Calculated properties

TiVMoTe6 in Cm / vdW-DF-C09 / unit cell volume: 449.9 Å³ / number of atoms in the cell: 18
Hf3TaAs in Pm-3m / MACE-MPA-0 (machine-learned potential) / cell volume V: 116.3 Å³ / number of atoms in the cell: 5
C10H10F6BrN2P in C2/m / r²SCAN+D3(BJ) / unit cell volume: 688.4 Å³ / number of atoms in the cell: 60
K2SnCl6 in P-3m1 / DFT-r2SCAN / unit cell volume: 255.0 Å³ / number of formula units Z: 1 / volume per atom: 28.33 Å³
RuTeS in R-3 / r²SCAN+rVV10 / unit cell volume (hexagonal axes): 1330 Å³ / number of atoms in the cell: 72 / volume per atom: 18.47 Å³
HfTiSe4 in Pc / MACE-MPA-0 (machine-learned potential) / unit-cell volume: 261.8 Å³ / number of formula units Z: 2
Pb5STe3Se in Imm2 / DFT-PBEsol / cell volume: 616.9 Å³ / number of formula units Z: 2
Sr2CaRuO6 in I4/m / DFT-r2SCAN / cell volume V: 270.9 Å³ / number of formula units Z: 2 / volume per atom: 13.54 Å³